DFT results

DFT-r2SCAN gives Li2SiS3 [Cmc21, orthorhombic] (under 6 GPa pressure) (remark: without LO-TO splitting) a maximum zone-center phonon frequency (no LO-TO splitting) of 627 cm^-1. DFT-r2SCAN gives Rh2Cu [P-3m1, trigonal] a ρλ figure of merit along the worst transport axis of 6.73 ×10⁻¹⁶ Ω m². r2SCAN+rVV10 gives zirconium carbide (100) grown on palladium monotelluride (10-10) an ideal work of separation (W_sep) of 0.862 J m⁻², a minimum atom–atom distance between film and substrate of 2.24 Å and a work function difference (ZrC minus PdTe) of -1.09 eV. DFT-r2SCAN predicts that Sr2AgAl4Ge3 [P-4m2] has a mean interband ε″ (800–2500 nm) of 29. DFT-r2SCAN predicts that Ba3Zn2Sn2 [C2/m] (remark: metallic, and in good metals electrons carry most of the heat) has a K/μ of 2.18, a compressional wave velocity of 2.97 km/s, a S-wave velocity VS of 1.58 km/s, a Debye-averaged speed of sound of 1.77 km/s, a Debye temperature (ΘD) of 161 K and a κ_min of 0.32 W/(m K). DFT-r2SCAN gives MgAl11 [P6/mmm, hexagonal] an average net Bader charge per Mg atom of 1.51 e and an average net Bader charge per Al atom of -0.14 e. r2SCAN+rVV10 predicts that La4Sb2AsP [P2/m, monoclinic] has an interband ε2 at 3 eV of 10 and an interband ε2 at 5 eV of 7.9. DFT-r2SCAN predicts that lanthanum dicyanamide [Cmcm, orthorhombic] has a phonon cutoff frequency of 2341 cm^-1, a zone-center wavenumber νLO of the highest longitudinal mode of 2341 cm^-1, a DOS-weighted average phonon frequency ωav of 652 cm^-1, a θD (from mean phonon frequency) of 1250 K, a maximum phonon gap of 821 cm^-1 and a zero-point energy correction of 121.2 meV/atom. DFT-r2SCAN predicts that copper indium telluride [I-42d, tetragonal] ((110) biaxial strain, ε = -1%) has a lowest zone-centre optic mode frequency (negative when imaginary) of 50.18 cm^-1. DFT-r2SCAN gives Rb2Na(O2)4 [C2/m, monoclinic] a real relative permittivity (n² − k²) at 633 nm of 1.6 and an imaginary relative permittivity (2nk) at 633 nm of 0.01. DFT-r2SCAN predicts that CaY3Al2 [Pmma, orthorhombic] has a calculated band gap Eg of 0.0 eV. DFT-r2SCAN gives Zn3HgS3Se [Amm2, orthorhombic] an electron band mass of 0.14 m_0. r2SCAN+rVV10 gives amorphous Zr50Pb25Ti25 oxide (remark: a learned potential made the glass; this method failed its lab check; its conductivities tend to be low) an AF thermal conductivity at 100 K of 0.360 W/(m K), an AF thermal conductivity at 150 K of 0.514 W/(m K), an AF thermal conductivity at 200 K of 0.627 W/(m K), an AF thermal conductivity at 250 K of 0.707 W/(m K), an AF thermal conductivity at 400 K of 0.834 W/(m K) and an AF thermal conductivity at 500 K of 0.873 W/(m K). r2SCAN+rVV10 gives a neutral interstitial H atom (H_i) in CdCrF6 [R-3, rhombohedral] (32 atoms per supercell) a net spin magnetisation per cell of 9 μB and a largest atomic spin magnetic moment of 2.080 μB. DFT-r2SCAN predicts that Cs2Mo2O5(HAsO4)2·H2O [P-1] has a ΔE_hull of 0.0 meV/atom, a cohesive energy of 4.50 eV/atom and a density of 3.85 g cm⁻³. DFT-HSE06 predicts that the O–C complex (O_N–C_N) in beta-silicon nitride has a binding energy Eb for EF at the VBM (positive if bound) of -0.51 eV and a binding energy Eb for EF at midgap (positive if bound) of 0.81 eV. DFT-r2SCAN gives Sr3GaN3 [Pnma, orthorhombic] an electron effective mass me* along the b direction of 0.18 m_0, an electron m* (∥ c) of 0.36 m_0 and an electron effective mass along [100] of 0.42 m_0. DFT-r2SCAN predicts that Y3RhIr2Sn3 [P-62m, hexagonal] has an unscreened plasma energy of the conduction electrons of 3.56 eV, a minimum unscreened plasma energy over polarizations of 2.81 eV, a lowest plasmon energy of 14.90 eV, a solar absorptance of an opaque sample of 50 %, a T_vis of a 10 nm film of 25 % and a hyperbolic bandwidth of 0.00 eV. r2SCAN with HSE06 band edges gives 4H-SiC(0001) covered by hafnium nitride (remark: this method failed its lab check) an electron Schottky barrier of 1.42 eV and a hole Schottky barrier of 1.72 eV. r2SCAN shifted to the HSE06 gap predicts that Cs7Au5O2 [Immm, orthorhombic] has a n (E ∥ a, λ = 589 nm) of 2.21, a RI at 589 nm (along b) of 2.22 and an index of refraction for c-polarized light (589 nm) of 2.35. DFT-r2SCAN gives the Ga_Si + Si_Ga antisite pair in BNGS [P321, trigonal] (charge: 0) a site-exchange energy for two neighboring atoms of 0.83 eV. r2SCAN+rVV10 predicts that Pb2HgO2Cl2 [C2/m, monoclinic] has a second-order elastic constant C11 of 77.6 GPa, a second-order elastic constant C12 of 37.9 GPa, a second-order elastic constant C13 of 21.4 GPa, a second-order elastic constant C22 of 68.9 GPa, a second-order elastic constant C23 of 31.6 GPa and a second-order elastic constant C33 of 52.4 GPa. DFT-r2SCAN gives Rh5Al3 [Cmmm, orthorhombic] a density of electronic states g(E) within roughly 0.2 eV on either side of the Fermi level of 0.526 states/eV per atom. DFT-r2SCAN gives Ce4RuPt3 [Pmm2, orthorhombic] a density of states at the Fermi energy of 1.64 per eV per atom. DFT-PBEsol gives Ru2Co3Ni2 [Cm, monoclinic] (remark: without LO-TO splitting) a maximum zone-center phonon frequency (no LO-TO splitting) of 263 cm^-1. DD-RSH-CAM predicts that a Li substitutional on Sr (Li_Sr) in Sr5CaAl2O8F2 [Fmm2, orthorhombic] (on the 8d position, fractional coordinates 0.17, 0, 0.34) (remark: further charges may be stable) has a (3+/1+) defect level above the top of the valence band of 1.53 eV, a (3+/1+) defect level below the bottom of the conduction band of 6.28 eV, a (1+/1−) defect level above the top of the valence band of 2.06 eV and a (1+/1−) defect level below the bottom of the conduction band of 5.75 eV. DFT-r2SCAN predicts that Zn3BeO4 [I-42m, tetragonal] has a mean atomic volume of 10 Å3/atom. r2SCAN with HSE06 band edges predicts that interstitial O (O_i) in K2(OH)Br [P21/m, monoclinic] has a no. of unpaired electrons for defect charge +1 of 1, a no. of unpaired electrons for defect charge 0 of 0.00, a no. of unpaired electrons for defect charge -1 of 1 and a no. of unpaired electrons for defect charge -2 of 0.00. DFT-HSE06 predicts that a vacancy on the Pr sublattice (V_Pr) in PrErH2Cl4 [P-6m2, hexagonal] (remark: further charges may be stable; 4f levels left out) has a (1+/1−) defect level above the top of the valence band of 2.27 eV, a (1+/1−) defect level below the bottom of the conduction band of 2.72 eV, a (1−/3−) defect level above the top of the valence band of 4.78 eV and a (1−/3−) defect level below the bottom of the conduction band of 0.22 eV. DFT-r2SCAN predicts that the (0 3 2) facet of GdNbO3 [Pca21, orthorhombic] (remark: may be polar) has a γ_surf of 1.7 J m⁻². r2SCAN+U gives BiVO3F [P21/c, monoclinic] an on-site magnetic moment m_V of 0.74 μB. DFT-r2SCAN gives WRu2Ir [Cmcm] a formation energy per atom of -0.2 eV/atom.